Calculated properties

Within r2SCAN, Y3Mg3CuZnGa (space group P-6, hexagonal) is found to have an Y 4d partial density of states at the Fermi level per eV per Y atom of 1.25, a Cu 3d partial density of states at the Fermi level per eV per Cu atom of 0.057, a Zn 3d partial density of states at the Fermi level per eV per Zn atom of 0.012, a Ga 4s partial density of states at the Fermi level per eV per Ga atom of 0.025 and a Ga 4p partial density of states at the Fermi level per eV per Ga atom of 0.38. Within r2SCAN+rVV10 with HSE06 band edges, ZnBr2 (space group I41/acd) (remark: only lower bounds) is found to have an n-type doping limit below the CBM of 0.38 eV. Hf2Pd3CuAl2 (space group P3m1, trigonal) was studied in r2SCAN, where its volume-normalized absorption cross section of a small nanosphere in water (400–700 nm) equals 12 μm²/μm³ and its volume-normalized absorption cross section of a small nanosphere in water (700–1350 nm) equals 8.9 μm²/μm³. Within r2SCAN+rVV10, amorphous Ge27As23Se44S6 (remark: a learned potential made the glass; this method failed its lab check; its conductivities tend to be low) is found to have a kAF (T = 600 K) of 0.159 W/m·K. Within r2SCAN, Pd6InAs (space group P4/mmm) is found to have a Pd 4d partial density of states at the Fermi level per eV per Pd atom of 0.31, an In 5s partial density of states at the Fermi level per eV per In atom of 0.076, an In 5p partial density of states at the Fermi level per eV per In atom of 0.059, an As 4s partial density of states at the Fermi level per eV per As atom of 0.003 and an As 4p partial density of states at the Fermi level per eV per As atom of 0.20. monolayer SnSe2 on Sb(0001) was studied in r2SCAN+rVV10, where its unrelaxed W_sep equals 0.277 J/m2, its interfacial separation d_int equals 3.252 Å, its work function Φ of the contact equals 4.354 eV and its vacuum level shift on adding the 2D layer equals 0.830 eV. LiScGe2O6 (space group P2_1/c, monoclinic) was studied in r2SCAN shifted to the HSE06 gap, where its direct absorption edge (α = 1 μm⁻¹) equals 5.93 eV, its theoretical optical absorption onset relative to Eg equals 0.24 eV, its direct absorption edge (α = 10 μm⁻¹) equals 6.51 eV, its direct-transition absorption coefficient α(589 nm) equals 0.00 per μm and its ideal solar cell efficiency for a 0.5 μm thick absorber with direct absorption only equals 0.0 %. Hole carriers in Ba6BiP3 (space group P2_1/m, monoclinic) was studied in r2SCAN + spin-orbit coupling (remark: The undoped crystal's own electrons and holes change the coefficient by 10 μV/K or more up to 10¹⁸ per cm³ at 600 K and up to 10¹⁹ at 900 K, and the second set's often at heavier doping and lower temperature too. Those values hang on the gap, and on giving electrons and holes the same relaxation time. r2SCAN usually makes a gap too narrow. HSE06 gives these bands a gap of 0.78 eV), where its Seebeck coefficient at 600 K and a carrier concentration of 1e+18 cm⁻³ equals 470 μV/K, its Seebeck coefficient at 600 K and a carrier concentration of 1e+19 cm⁻³ equals 374 μV/K, its Seebeck coefficient at 600 K and a carrier concentration of 1e+20 cm⁻³ equals 184 μV/K and its Seebeck coefficient at 600 K and a carrier concentration of 1e+21 cm⁻³ equals 15 μV/K. AlWO4 (space group Cmmm, orthorhombic) was studied in r2SCAN+U, where its NN Al–O separation equals 1.88 Å and its NN W–O separation equals 1.91 Å. Within r2SCAN, MgTiNi2Bi2 (space group I-42d) is found to have a mean atomic volume of 19.0 A^3/atom. Within PBE+D3, Ag2CrO4 (space group Pnma, orthorhombic) (remark: D3 may have made this false) is found to have a formation energy of -1.07 eV per atom. As measured, it has a formation enthalpy of -721.3 kJ/mol (orthorhombic, 298 K). A Co substitutional on Cu in CuHg2InS4 (space group Pmn2_1, orthorhombic) (in the growth that favours it most) was studied in r2SCAN with HSE06 band edges (remark: further charges may be stable), where its formation energy at the VBM for charge state +1 equals -0.37 eV.